Simulation summary

V2MnGa (Immm) was studied in r²SCAN, where its ρλ along the worst axis equals 22.2 ×10⁻¹⁶ Ω m².
Within r²SCAN, intermetallic Ca2NiZn4Ga3 (P-4m2) is found to have a width of the hyperbolic region of 0.00 eV and an interband ε2 averaged over 800–2500 nm of 40.
Within mBEEF, Rb2K2SeTe (R3m) (remark: doubtful) is found to have an orientationally averaged effective hole mass (harmonic average) of 3.110 m_0.
Within r²SCAN, intermetallic Ca3Ag4Sn2 (C2/m) is found to have a DOS at the Fermi level (SOC included) of 0.53 per eV per atom.
Within vdW-DF-cx, CsLiZrF6 (cesium lithium zirconium fluoride) (P312) (+3% biaxial strain in the (0001) plane) (remark: doubtful) is found to have an orientationally averaged effective hole mass (harmonic average) of 3.056 m_0.
A random alloy of SrGa2.5Al1.5O7 (C2/c) was studied in r²SCAN, where its E_f equals -2.68 eV/atom.
Within HSE06+D3, CH6F6N3As (R-3m) (on the lattice of CH6F6N3P) is found to have a computed E_gap of 5.16 eV.
A N dopant on an O site (N_O) in Ti2Sm2O5S2 (I4/mmm) (site 8g at 0 0.5 0.1) was studied in HSE06 (remark: 4f levels left out), where its (0/−) level relative to the valence band maximum equals 0.00 eV and its (0/−) level's depth below the conduction band minimum equals 1.98 eV.
Within r2SCAN-L, Cd2Sn3O8 (C2/m) is found to have an E_f of -1.63 eV/atom.
Within r²SCAN, intermetallic HfV5Ga6 (Cmmm) is found to have a principal EFG component Vzz at the Hf site of 10.4 ×10²¹ V/m², a ηQ(Hf) of 0.16, a Hf quadrupolar coupling constant CQ (absolute value) of 846 MHz and a highest zero-field quadrupole resonance frequency of the Hf nuclei of 181 MHz.
Within r²SCAN, Nb4NiSi (niobium nickel silicide) (I422) is found to have an avg. Bader charge (Nb) of 0.63 e, an avg. Bader charge (Ni) of -1.24 e and an avg. Bader charge (Si) of -1.29 e.
SrNi(SO4)2 (R-3) was studied in r2SCAN+U, where its Ni quadrupolar coupling constant CQ (absolute value) equals 2.20 MHz, its highest zero-field quadrupole resonance frequency of the Ni nuclei equals 1.10 MHz, its principal EFG component Vzz at the S site equals -0.25 ×10²¹ V/m², its ηQ(S) equals 0.00, its S quadrupolar coupling constant CQ (absolute value) equals 0.419 MHz and its highest zero-field quadrupole resonance frequency of the S nuclei equals 0.209 MHz.
Within r2SCAN+U, Ce6TaO12 (R-3) is found to have a ρλ along the worst axis of 183 ×10⁻¹⁶ Ω m² and a degree of spin polarization of the current of 100 %.
SrSbF5 (Pbcm) (at 300 K) was studied in r²SCAN, where its size of cubic forces relative to harmonic forces in per cent for classical thermal motion equals 20, its percent 4-phonon contribution to τ⁻¹ of heat-carrying phonons equals 18 and its percentage of κ_lat carried by phonon coherences equals 48.
Within r2SCAN+rVV10 with HSE06 band edges, ZrSeS on SnSe2 is found to have a conduction band lineup (ZrSeS measured from SnSe2) of 0.188 eV.
NbCs2SBr5 (I4mm) was studied in r2SCAN+rVV10, where its E_above_hull equals 0.0 meV/atom, its cohesive energy equals 3.64 eV/atom and its density ρ equals 4.39 g/cm³.
CsH (caesium hydride) (R3m) was studied in r²SCAN, where its static εr equals 8.1.
IrGeAs (P21/c) was studied in r²SCAN, where its ratio of bulk to shear moduli (K/G) equals 1.49, its speed of longitudinal sound waves equals 5.36 km/s, its transverse wave speed cT equals 3.19 km/s, its average sound speed v_avg equals 3.53 km/s, its θD equals 408 K and its theoretical minimum κL equals 0.99 W/(m K).
C12H8Cu2N4S3 (P2/c) was studied in r2SCAN+rVV10, where its number of electrons in occupied 3d states per Cu atom equals 9.7, its occupied Cu 3d band center relative to the valence band maximum equals -1.48 eV, its number of electrons in occupied 2p states per C atom equals 2.5, its occupied C 2p band center relative to the valence band maximum equals -6.22 eV, its number of electrons in occupied 2p states per N atom equals 3.5 and its occupied N 2p band center relative to the valence band maximum equals -5.55 eV.
Within r2SCAN+rVV10, RuC4O4F6 (P-1) (remark: without LO-TO splitting) is found to have a maximum zone-center phonon frequency (no LO-TO splitting) of 1638 cm^-1.
Sr3CaSe4 (P4/mmm) was studied in r2SCAN+rVV10, where its average Bader volume per Sr atom equals 19.1 Å3, its average Bader volume per Ca atom equals 14.8 Å3 and its average Bader volume per Se atom equals 40.6 Å3.
Within GGA-PBEsol, intermetallic LaCu4Pd (F-43m) (remark: without LO-TO splitting) is found to have a maximum zone-center phonon frequency (no LO-TO splitting) of 270 cm^-1.
(C2H6OS)(CHBr3) (Cc) was studied in r2SCAN+rVV10, where its band-gap shift per unit pressure equals 25.4 meV/GPa, its computed band gap volume deformation potential equals -0.23 eV, its computed volume deformation potential of the minimum direct band gap equals -0.83 eV and its bulk modulus of elasticity equals 9.2 GPa.
A S dopant on a Cl site (S_Cl) in SmSeO3Cl (Pnma) was studied in r2SCAN with HSE06 band edges (remark: 4f levels left out), where its (2+/+) level relative to the valence band maximum equals 1.82 eV, its (2+/+) level's depth below the conduction band minimum equals 4.22 eV, its (+/0) level relative to the valence band maximum equals 1.85 eV, its (+/0) level's depth below the conduction band minimum equals 4.20 eV, its (0/−) level relative to the valence band maximum equals 2.59 eV and its (0/−) level's depth below the conduction band minimum equals 3.45 eV.